Simulation summary

[r²SCAN+rVV10] Se in C2/m: computed least direct gap slope with log volume = 4.93 eV, hydrostatic bulk modulus = 16.3 GPa; vs expt.: Se (hexagonal, P3121): bulk modulus 9.1 GPa (298 K)
[DFT (r2SCAN)] CaFeOSe in Cmc21: computed least direct gap slope with log volume = 0.24 eV, log moment slope with log volume = 0.13, hydrostatic bulk modulus = 63.7 GPa
[r²SCAN+U] FeCrTeO6 in P42nm: computed least direct gap slope with log volume = -0.77 eV, log moment slope with log volume = 0.17, hydrostatic bulk modulus = 210 GPa
[r²SCAN+rVV10] AgInGa4Te8 in C2: computed least direct gap slope with log volume = -0.85 eV, hydrostatic bulk modulus = 33.6 GPa
[DFT (r2SCAN)] Ba2CaSi2O6 in R-3m: computed least direct gap slope with log volume = 2.92 eV, hydrostatic bulk modulus = 67.6 GPa